Simulation summary

Cd1 Se1 Sn1 Te1 (P3m1) was studied in LDA, where its cell volume V (4 atoms) equals 126.6 Å³.
C2 Si1 Zr1 (P63mc) was studied in SevenNet-0 (machine-learned potential), where its cell volume V (Z = 2) equals 105.3 Å³.
Cu2 Ni1 Ta4 (Cmmm) was studied in GGA-PBEsol, where its cell volume V equals 205.8 Å³ and its number of formula units Z equals 2.
HfMo2O6 (P21/c) was studied in r²SCAN, where its cell volume V equals 826.6 Å³ and its number of atoms in the cell equals 72.